Formula	Symmetry	Method	Remark	Result
Be2SnGeAs4	I-4	r²SCAN + SOC	The undoped crystal's own electrons and holes change the coefficient by 10 μV/K or more up to 10¹⁸ per cm³ at 900 K, and the second set's often at heavier doping and lower temperature too. Those values hang on the gap, and on giving electrons and holes the same relaxation time. r2SCAN usually makes a gap too narrow. HSE06 gives these bands a gap of 1.19 eV	undoped electrical conductivity over relaxation time at 600 K 0.0014 ×10¹⁸ per Ω m s; undoped electrical conductivity over relaxation time at 900 K 0.044 ×10¹⁸ per Ω m s
AlBa3Sb3	No. 64	HSE06 + SOC	-	ratio of a-axis electrical conductivity to relaxation time at 600 K without doping 0.0011 ×10¹⁸ per Ω m s; ratio of a-axis electrical conductivity to relaxation time at 900 K without doping 0.026 ×10¹⁸ per Ω m s; intrinsic electrical conductivity in the b direction divided by the relaxation time at 600 K 0.0015 ×10¹⁸ per Ω m s; intrinsic electrical conductivity in the b direction divided by the relaxation time at 900 K 0.041 ×10¹⁸ per Ω m s; c-axis electrical conductivity per relaxation time σ/τ of the undoped material at 600 K 0.0021 ×10¹⁸ per Ω m s; c-axis electrical conductivity per relaxation time σ/τ of the undoped material at 900 K 0.052 ×10¹⁸ per Ω m s
InCuSrS3	No. 11	r²SCAN + SOC	The undoped crystal's own electrons and holes change the coefficient by 10 μV/K or more up to 10¹⁸ per cm³ at 900 K, and the second set's often at heavier doping and lower temperature too. Those values hang on the gap, and on giving electrons and holes the same relaxation time. r2SCAN usually makes a gap too narrow. HSE06 gives these bands a gap of 1.67 eV	ratio of electrical conductivity to relaxation time along the highest-conductivity axis at 600 K without doping 0.0010 ×10¹⁸ per Ω m s; ratio of electrical conductivity to relaxation time along the highest-conductivity axis at 900 K without doping 0.042 ×10¹⁸ per Ω m s; σ_2/τ (undoped, 600 K) 0.00046 ×10¹⁸ per Ω m s; σ_2/τ (undoped, 900 K) 0.014 ×10¹⁸ per Ω m s; σ/τ (no doping, third principal direction, T = 600 K) 0.00024 ×10¹⁸ per Ω m s; σ/τ (no doping, third principal direction, T = 900 K) 0.0067 ×10¹⁸ per Ω m s
AlCdSbSe	No. 160	r²SCAN + SOC	The undoped crystal's own electrons and holes change the coefficient by 10 μV/K or more up to 10¹⁸ per cm³ at 900 K, and the second set's often at heavier doping and lower temperature too. Those values hang on the gap, and on giving electrons and holes the same relaxation time. r2SCAN usually makes a gap too narrow. HSE06 gives these bands a gap of 1.06 eV	ratio of a-axis electrical conductivity to relaxation time at 600 K without doping 0.0018 ×10¹⁸ per Ω m s; ratio of a-axis electrical conductivity to relaxation time at 900 K without doping 0.037 ×10¹⁸ per Ω m s; c-axis electrical conductivity per relaxation time σ/τ of the undoped material at 600 K 0.0017 ×10¹⁸ per Ω m s; c-axis electrical conductivity per relaxation time σ/τ of the undoped material at 900 K 0.035 ×10¹⁸ per Ω m s
In2AgAsTe2	No. 119	HSE06 + SOC	-	ratio of a-axis electrical conductivity to relaxation time at 300 K without doping 0.00095 ×10¹⁸ per Ω m s; ratio of a-axis electrical conductivity to relaxation time at 600 K without doping 0.079 ×10¹⁸ per Ω m s; ratio of a-axis electrical conductivity to relaxation time at 900 K without doping 0.44 ×10¹⁸ per Ω m s; c-axis electrical conductivity per relaxation time σ/τ of the undoped material at 600 K 0.070 ×10¹⁸ per Ω m s; c-axis electrical conductivity per relaxation time σ/τ of the undoped material at 900 K 0.39 ×10¹⁸ per Ω m s
BaAgSb	P63/mmc	r²SCAN + SOC	The undoped crystal's own electrons and holes change the coefficient by 10 μV/K or more up to 10¹⁸ per cm³ at 300 K, up to 10¹⁹ at 600 K and up to 10¹⁹ at 900 K, and the second set's often at heavier doping and lower temperature too. Those values hang on the gap, and on giving electrons and holes the same relaxation time. r2SCAN usually makes a gap too narrow. HSE06 gives these bands a gap of 0.33 eV	ratio of a-axis electrical conductivity to relaxation time at 300 K without doping 0.21 ×10¹⁸ per Ω m s; ratio of a-axis electrical conductivity to relaxation time at 600 K without doping 1.6 ×10¹⁸ per Ω m s; ratio of a-axis electrical conductivity to relaxation time at 900 K without doping 4.2 ×10¹⁸ per Ω m s; c-axis electrical conductivity per relaxation time σ/τ of the undoped material at 300 K 0.034 ×10¹⁸ per Ω m s; c-axis electrical conductivity per relaxation time σ/τ of the undoped material at 600 K 0.30 ×10¹⁸ per Ω m s; c-axis electrical conductivity per relaxation time σ/τ of the undoped material at 900 K 0.80 ×10¹⁸ per Ω m s
InCd2AgSe4	No. 121	r²SCAN + SOC	The undoped crystal's own electrons and holes change the coefficient by 10 μV/K or more up to 10¹⁹ per cm³ at 900 K, and the second set's often at heavier doping and lower temperature too. Those values hang on the gap, and on giving electrons and holes the same relaxation time. r2SCAN usually makes a gap too narrow. HSE06 gives these bands a gap of 1.13 eV	undoped electrical conductivity over relaxation time at 600 K 0.0076 ×10¹⁸ per Ω m s; undoped electrical conductivity over relaxation time at 900 K 0.11 ×10¹⁸ per Ω m s
Rh2Th	No. 194	HSE06 + SOC	-	ratio of a-axis electrical conductivity to relaxation time at 300 K without doping 84 ×10¹⁸ per Ω m s; ratio of a-axis electrical conductivity to relaxation time at 600 K without doping 88 ×10¹⁸ per Ω m s; ratio of a-axis electrical conductivity to relaxation time at 900 K without doping 94 ×10¹⁸ per Ω m s; c-axis electrical conductivity per relaxation time σ/τ of the undoped material at 300 K 55 ×10¹⁸ per Ω m s; c-axis electrical conductivity per relaxation time σ/τ of the undoped material at 600 K 60 ×10¹⁸ per Ω m s; c-axis electrical conductivity per relaxation time σ/τ of the undoped material at 900 K 67 ×10¹⁸ per Ω m s
Sn5TeS4	No. 12	r²SCAN + SOC	The undoped crystal's own electrons and holes change the coefficient by 10 μV/K or more up to 10¹⁹ per cm³ at 300 K, up to 10¹⁹ at 600 K and up to 10²⁰ at 900 K, and the second set's often at heavier doping and lower temperature too. Those values hang on the gap, and on giving electrons and holes the same relaxation time. r2SCAN can close a real gap. HSE06 gives these bands no gap	undoped electrical conductivity over relaxation time at 600 K 4.5 ×10¹⁸ per Ω m s; undoped electrical conductivity over relaxation time at 900 K 9.3 ×10¹⁸ per Ω m s
ZnHg2S3	No. 36	r²SCAN + SOC	The undoped crystal's own electrons and holes change the coefficient by 10 μV/K or more up to 10¹⁸ per cm³ at 600 K and up to 10¹⁹ at 900 K, and the second set's often at heavier doping and lower temperature too. Those values, of which some even have their sign reversed, hang on the gap, and on giving electrons and holes the same relaxation time. r2SCAN usually makes a gap too narrow. HSE06 gives these bands a gap of 1.25 eV	ratio of a-axis electrical conductivity to relaxation time at 600 K without doping 0.010 ×10¹⁸ per Ω m s; ratio of a-axis electrical conductivity to relaxation time at 900 K without doping 0.14 ×10¹⁸ per Ω m s; intrinsic electrical conductivity in the b direction divided by the relaxation time at 600 K 0.010 ×10¹⁸ per Ω m s; intrinsic electrical conductivity in the b direction divided by the relaxation time at 900 K 0.14 ×10¹⁸ per Ω m s; c-axis electrical conductivity per relaxation time σ/τ of the undoped material at 600 K 0.0098 ×10¹⁸ per Ω m s; c-axis electrical conductivity per relaxation time σ/τ of the undoped material at 900 K 0.13 ×10¹⁸ per Ω m s
PtYGe2	No. 71	r²SCAN + SOC	The undoped crystal's own electrons and holes change the coefficient by 10 μV/K or more up to 10²¹ per cm³ at 300 K, up to 10²¹ at 600 K and up to 10²¹ at 900 K, and the second set's often at heavier doping and lower temperature too. Those values hang on the overlap, and on giving electrons and holes the same relaxation time. HSE06 gives these bands no gap	c-axis electrical conductivity per relaxation time σ/τ of the undoped material at 300 K 200 ×10¹⁸ per Ω m s; c-axis electrical conductivity per relaxation time σ/τ of the undoped material at 600 K 200 ×10¹⁸ per Ω m s; c-axis electrical conductivity per relaxation time σ/τ of the undoped material at 900 K 200 ×10¹⁸ per Ω m s
InBiSe3	No. 160	HSE06 + SOC	-	ratio of a-axis electrical conductivity to relaxation time at 300 K without doping 5e-06 ×10¹⁸ per Ω m s; ratio of a-axis electrical conductivity to relaxation time at 600 K without doping 0.0062 ×10¹⁸ per Ω m s; ratio of a-axis electrical conductivity to relaxation time at 900 K without doping 0.092 ×10¹⁸ per Ω m s; c-axis electrical conductivity per relaxation time σ/τ of the undoped material at 300 K 5.7e-06 ×10¹⁸ per Ω m s; c-axis electrical conductivity per relaxation time σ/τ of the undoped material at 600 K 0.0056 ×10¹⁸ per Ω m s; c-axis electrical conductivity per relaxation time σ/τ of the undoped material at 900 K 0.067 ×10¹⁸ per Ω m s
TiZr2Se6	No. 12	r²SCAN + SOC	The undoped crystal's own electrons and holes change the coefficient by 10 μV/K or more up to 10¹⁹ per cm³ at 300 K, up to 10²⁰ at 600 K and up to 10²⁰ at 900 K, and the second set's often at heavier doping and lower temperature too. Those values hang on the gap, and on giving electrons and holes the same relaxation time. r2SCAN usually makes a gap too narrow. HSE06 gives these bands a gap of 0.47 eV	ratio of electrical conductivity to relaxation time along the highest-conductivity axis at 300 K without doping 0.50 ×10¹⁸ per Ω m s; ratio of electrical conductivity to relaxation time along the highest-conductivity axis at 600 K without doping 4.1 ×10¹⁸ per Ω m s; ratio of electrical conductivity to relaxation time along the highest-conductivity axis at 900 K without doping 10 ×10¹⁸ per Ω m s; σ_2/τ (undoped, 300 K) 0.41 ×10¹⁸ per Ω m s; σ_2/τ (undoped, 600 K) 3.2 ×10¹⁸ per Ω m s; σ_2/τ (undoped, 900 K) 8.0 ×10¹⁸ per Ω m s
Ba2WS5	I4mm	HSE06 + SOC	-	ratio of a-axis electrical conductivity to relaxation time at 600 K without doping 5.6e-05 ×10¹⁸ per Ω m s; ratio of a-axis electrical conductivity to relaxation time at 900 K without doping 0.0050 ×10¹⁸ per Ω m s; c-axis electrical conductivity per relaxation time σ/τ of the undoped material at 600 K 1.1e-05 ×10¹⁸ per Ω m s; c-axis electrical conductivity per relaxation time σ/τ of the undoped material at 900 K 0.00097 ×10¹⁸ per Ω m s
Cd3PrP3	No. 194	r²SCAN + SOC	The undoped crystal's own electrons and holes change the coefficient by 10 μV/K or more up to 10¹⁸ per cm³ at 600 K and up to 10¹⁹ at 900 K, and the second set's often at heavier doping and lower temperature too. Those values hang on the gap, and on giving electrons and holes the same relaxation time. r2SCAN usually makes a gap too narrow. In the DFT code and without spin-orbit coupling, HSE06 gives these bands a gap of 0.98 eV	ratio of a-axis electrical conductivity to relaxation time at 300 K without doping 1.9e-05 ×10¹⁸ per Ω m s; ratio of a-axis electrical conductivity to relaxation time at 600 K without doping 0.025 ×10¹⁸ per Ω m s; ratio of a-axis electrical conductivity to relaxation time at 900 K without doping 0.37 ×10¹⁸ per Ω m s
GaIn7P8	No. 216	r²SCAN + SOC	The undoped crystal's own electrons and holes change the coefficient by 10 μV/K or more up to 10¹⁸ per cm³ at 900 K, and the second set's often at heavier doping and lower temperature too. Those values hang on the gap, and on giving electrons and holes the same relaxation time. r2SCAN usually makes a gap too narrow. HSE06 gives these bands a gap of 1.42 eV	undoped electrical conductivity over relaxation time at 600 K 0.00021 ×10¹⁸ per Ω m s; undoped electrical conductivity over relaxation time at 900 K 0.011 ×10¹⁸ per Ω m s
RbBiS2	R-3m	r²SCAN + SOC	The undoped crystal's own electrons and holes change the coefficient by 10 μV/K or more up to 10¹⁸ per cm³ at 900 K, and the second set's often at heavier doping and lower temperature too. Those values hang on the gap, and on giving electrons and holes the same relaxation time. r2SCAN usually makes a gap too narrow. HSE06 gives these bands a gap of 1.49 eV	ratio of a-axis electrical conductivity to relaxation time at 900 K without doping 0.022 ×10¹⁸ per Ω m s; c-axis electrical conductivity per relaxation time σ/τ of the undoped material at 900 K 0.0015 ×10¹⁸ per Ω m s
SnAu2BaS4	No. 23	HSE06 + SOC	-	ratio of a-axis electrical conductivity to relaxation time at 900 K without doping 0.00037 ×10¹⁸ per Ω m s; intrinsic electrical conductivity in the b direction divided by the relaxation time at 900 K 0.00050 ×10¹⁸ per Ω m s; c-axis electrical conductivity per relaxation time σ/τ of the undoped material at 900 K 0.00039 ×10¹⁸ per Ω m s
PbMgLi2	No. 225	HSE06 + SOC	-	undoped electrical conductivity over relaxation time at 300 K 490 ×10¹⁸ per Ω m s; undoped electrical conductivity over relaxation time at 600 K 490 ×10¹⁸ per Ω m s; undoped electrical conductivity over relaxation time at 900 K 490 ×10¹⁸ per Ω m s
chalcopyrite ZnGeSb2	-	r²SCAN + SOC	The undoped crystal's own electrons and holes change the coefficient by 10 μV/K or more up to 10¹⁸ per cm³ at 300 K, up to 10¹⁹ at 600 K and up to 10²⁰ at 900 K, and the second set's often at heavier doping and lower temperature too. Those values, of which some even have their sign reversed, hang on the gap, and on giving electrons and holes the same relaxation time. r2SCAN usually makes a gap too narrow. HSE06 gives these bands a gap of 0.47 eV	undoped electrical conductivity over relaxation time at 300 K 0.14 ×10¹⁸ per Ω m s; undoped electrical conductivity over relaxation time at 600 K 1.2 ×10¹⁸ per Ω m s; undoped electrical conductivity over relaxation time at 900 K 3.6 ×10¹⁸ per Ω m s
Ag3BO3 (silver orthoborate)	No. 167	r²SCAN + SOC	The undoped crystal's own electrons and holes change the coefficient by 10 μV/K or more up to 10¹⁸ per cm³ at 900 K, and the second set's often at heavier doping and lower temperature too. Those values hang on the gap, and on giving electrons and holes the same relaxation time. r2SCAN usually makes a gap too narrow. HSE06 gives these bands a gap of 2.20 eV	ratio of a-axis electrical conductivity to relaxation time at 900 K without doping 0.010 ×10¹⁸ per Ω m s; c-axis electrical conductivity per relaxation time σ/τ of the undoped material at 900 K 0.0084 ×10¹⁸ per Ω m s
Ag2Ba2TeSF2	No. 99	r²SCAN + SOC	-	undoped electrical conductivity over relaxation time at 900 K 0.00018 ×10¹⁸ per Ω m s
GaCd2AgO4	No. 121	HSE06 + SOC	-	ratio of a-axis electrical conductivity to relaxation time at 600 K without doping 0.00046 ×10¹⁸ per Ω m s; ratio of a-axis electrical conductivity to relaxation time at 900 K without doping 0.025 ×10¹⁸ per Ω m s; c-axis electrical conductivity per relaxation time σ/τ of the undoped material at 600 K 0.00044 ×10¹⁸ per Ω m s; c-axis electrical conductivity per relaxation time σ/τ of the undoped material at 900 K 0.024 ×10¹⁸ per Ω m s
BiAsTe3	P21/m	HSE06 + SOC	-	ratio of electrical conductivity to relaxation time along the highest-conductivity axis at 300 K without doping 0.0024 ×10¹⁸ per Ω m s; ratio of electrical conductivity to relaxation time along the highest-conductivity axis at 600 K without doping 0.31 ×10¹⁸ per Ω m s; ratio of electrical conductivity to relaxation time along the highest-conductivity axis at 900 K without doping 1.9 ×10¹⁸ per Ω m s; σ_2/τ (undoped, 300 K) 0.0022 ×10¹⁸ per Ω m s; σ_2/τ (undoped, 600 K) 0.31 ×10¹⁸ per Ω m s; σ_2/τ (undoped, 900 K) 1.8 ×10¹⁸ per Ω m s
SnGaCuSe4	No. 82	HSE06 + SOC	-	ratio of a-axis electrical conductivity to relaxation time at 900 K without doping 0.0017 ×10¹⁸ per Ω m s; c-axis electrical conductivity per relaxation time σ/τ of the undoped material at 900 K 0.0012 ×10¹⁸ per Ω m s
SnCdCu2Te3S	No. 8	r²SCAN + SOC	The undoped crystal's own electrons and holes change the coefficient by 10 μV/K or more up to 10¹⁸ per cm³ at 300 K, up to 10¹⁹ at 600 K and up to 10²⁰ at 900 K, and the second set's often at heavier doping and lower temperature too. Those values, of which some even have their sign reversed, hang on the gap, and on giving electrons and holes the same relaxation time. r2SCAN usually makes a gap too narrow. HSE06 gives these bands a gap of 0.62 eV	undoped electrical conductivity over relaxation time at 300 K 0.098 ×10¹⁸ per Ω m s; undoped electrical conductivity over relaxation time at 600 K 0.91 ×10¹⁸ per Ω m s; undoped electrical conductivity over relaxation time at 900 K 2.5 ×10¹⁸ per Ω m s
KC6O3NH2Cl2	No. 2	r²SCAN + SOC	-	ratio of electrical conductivity to relaxation time along the highest-conductivity axis at 900 K without doping 0.0017 ×10¹⁸ per Ω m s; σ_2/τ (undoped, 900 K) 0.00068 ×10¹⁸ per Ω m s
MgBaGe	No. 129	r²SCAN + SOC	The undoped crystal's own electrons and holes change the coefficient by 10 μV/K or more up to 10²⁰ per cm³ at 300 K, up to 10²⁰ at 600 K and up to 10²¹ at 900 K, and the second set's often at heavier doping and lower temperature too. Those values hang on the overlap, and on giving electrons and holes the same relaxation time. r2SCAN can close a real gap. HSE06 gives these bands no gap	ratio of a-axis electrical conductivity to relaxation time at 300 K without doping 32 ×10¹⁸ per Ω m s; ratio of a-axis electrical conductivity to relaxation time at 600 K without doping 34 ×10¹⁸ per Ω m s; ratio of a-axis electrical conductivity to relaxation time at 900 K without doping 36 ×10¹⁸ per Ω m s; c-axis electrical conductivity per relaxation time σ/τ of the undoped material at 300 K 11 ×10¹⁸ per Ω m s; c-axis electrical conductivity per relaxation time σ/τ of the undoped material at 600 K 11 ×10¹⁸ per Ω m s; c-axis electrical conductivity per relaxation time σ/τ of the undoped material at 900 K 11 ×10¹⁸ per Ω m s
In3CuP2Te2	No. 115	r²SCAN + SOC	The undoped crystal's own electrons and holes change the coefficient by 10 μV/K or more up to 10¹⁹ per cm³ at 600 K and up to 10¹⁹ at 900 K, and the second set's often at heavier doping and lower temperature too. Those values, of which some even have their sign reversed, hang on the gap, and on giving electrons and holes the same relaxation time. r2SCAN usually makes a gap too narrow. HSE06 gives these bands a gap of 0.66 eV	ratio of a-axis electrical conductivity to relaxation time at 300 K without doping 0.012 ×10¹⁸ per Ω m s; ratio of a-axis electrical conductivity to relaxation time at 600 K without doping 0.28 ×10¹⁸ per Ω m s; ratio of a-axis electrical conductivity to relaxation time at 900 K without doping 1.0 ×10¹⁸ per Ω m s; c-axis electrical conductivity per relaxation time σ/τ of the undoped material at 300 K 0.0091 ×10¹⁸ per Ω m s; c-axis electrical conductivity per relaxation time σ/τ of the undoped material at 600 K 0.23 ×10¹⁸ per Ω m s; c-axis electrical conductivity per relaxation time σ/τ of the undoped material at 900 K 0.85 ×10¹⁸ per Ω m s
K2PdP2	Cmcm	HSE06 + SOC	-	ratio of a-axis electrical conductivity to relaxation time at 900 K without doping 0.00059 ×10¹⁸ per Ω m s; intrinsic electrical conductivity in the b direction divided by the relaxation time at 900 K 0.00012 ×10¹⁸ per Ω m s; c-axis electrical conductivity per relaxation time σ/τ of the undoped material at 900 K 0.00079 ×10¹⁸ per Ω m s
MoTe2	P-6m2	r²SCAN + SOC	The undoped crystal's own electrons and holes change the coefficient by 10 μV/K or more up to 10¹⁹ per cm³ at 900 K, and the second set's often at heavier doping and lower temperature too. Those values hang on the gap, and on giving electrons and holes the same relaxation time. r2SCAN usually makes a gap too narrow. HSE06 gives these bands a gap of 1.17 eV	ratio of a-axis electrical conductivity to relaxation time at 600 K without doping 0.0021 ×10¹⁸ per Ω m s; ratio of a-axis electrical conductivity to relaxation time at 900 K without doping 0.077 ×10¹⁸ per Ω m s
AgCu2NbSe4	P-42m	HSE06 + SOC	-	ratio of a-axis electrical conductivity to relaxation time at 900 K without doping 2.6e-05 ×10¹⁸ per Ω m s; c-axis electrical conductivity per relaxation time σ/τ of the undoped material at 900 K 3.2e-05 ×10¹⁸ per Ω m s